DFT results

Ni2CoCl6 (space group C2/m) by r²SCAN+U+rVV10 -> electric field gradient Vzz at Ni 0.21 ×10²¹ V/m², EFG asymmetry (Ni) 0.81, absolute value of eQV_zz/h at the nickel nucleus 0.813 MHz, max. NQR freq. (Ni) 0.449 MHz, electric field gradient Vzz at Co 9.34 ×10²¹ V/m², EFG asymmetry (Co) 0.22
MnRh3Zn3 (space group R-3m) by DFT (r2SCAN) -> magnetization M 0.61 μ_B/atom
KBa2PCl2 (space group P63/mmc) by DFT (r2SCAN) -> formation energy per atom -2.04 eV per atom
B1 Li1 Mg1 N2 (space group I-4m2) by AM05+U -> orientationally averaged effective hole mass (harmonic average) 1.180 mₑ, Voigt–Reuss–Hill shear modulus 25.10 GPa, Young's modulus E in the Hill approximation 68.35 GPa, elastic tensor component C11 116.0 GPa, elastic tensor component C12 51.42 GPa
At2 Sr2 Te1 (space group P-3m1) by r²SCAN+rVV10 -> mean atomic volume 43.6 Å^3/atom
F1 H1 Sr2 Te1 (space group I-4m2) by DFT (r2SCAN) -> Sr–F nearest-neighbor distance 2.48 Å, Sr–H nearest-neighbor distance 2.48 Å, Sr–Te nearest-neighbor distance 3.52 Å
B3 N6 Na1 Sr4 (space group Im-3m) by DFT (r2SCAN) -> electronic contribution to the dielectric constant 3.81, ε_ionic 8.27, RI 1.95, optical anisotropy Δn 0.000, reflectivity below the band gap 0.104, optical polarizability 24.7 Å³ per formula unit
film of Ag(111) on Ag₂BaGeS₄(100) by r²SCAN+rVV10 (remark: this method failed a lab check: work of separation) -> separation work 0.908 J/m^2
Cr1 Ni12 Si3 (space group P4/mmm) by DFT (r2SCAN) -> spontaneous magnetization 0.13 T, degree of spin polarisation at the Fermi energy 39 %
P1 Sb2 Sn4 (space group R-3m) by r²SCAN+rVV10 -> reflectivity (450 nm) 80 %, reflectivity (550 nm) 79 %, reflectivity (633 nm) 78 %, reflectivity (650 nm) 77 %
Ge1 Se5 Sn1 Sr2 (space group Cmc2₁) by r²SCAN+rVV10 -> ρλ figure of merit along the worst transport axis 176 ×10⁻¹⁶ Ω m²
N2 O1 Ti1 Zn2 (space group Cmc2₁) by Boltzmann equation in the hybrid HSE06 -> off-diagonal share of the lattice thermal conductivity at room temperature in an HSE06 BTE calculation 5.46 %, HSE06 anisotropy ratio (max/min) of the lattice thermal conductivity at room temperature 1.8, HSE06 lattice thermal conductivity along the least conductive direction at room temperature 3.90 W/m-K, mean relative phonon linewidth at room temperature (HSE06) 2.2 %, mean phonon thermal conductivity at room temperature from Boltzmann transport with the HSE06 hybrid functional 5.03 W/m-K
LaZn2Ge2 (space group I4/mmm) by DFT (r2SCAN) -> average volume of lanthanum atoms by Bader partitioning 22.9 Å^3, average volume of zinc atoms by Bader partitioning 16.5 Å^3, average volume of germanium atoms by Bader partitioning 22.0 Å^3
film of FePd(001) on NbC(100) by r²SCAN+rVV10 -> separation work 3.40 J/m^2, shortest film–substrate distance 1.95 Å, contact potential difference Φ(FePd) − Φ(NbC) 0.494 eV
Ga3 Mg1 Sr1 (space group I-4m2) by HSE12 -> theoretical VBM–CBM gap 0.00 eV
Al2 Nb1 Ti5 (space group I4/mmm) by DFT (r2SCAN) -> absolute value of eQV_zz/h at the aluminum nucleus 5.65 MHz, max. NQR freq. (Al) 1.70 MHz